Simulation summary

- CsDyCdS₃ in No. 63: r²SCAN+rVV10 unit cell volume 673.2 Å³, number of atoms in the cell 24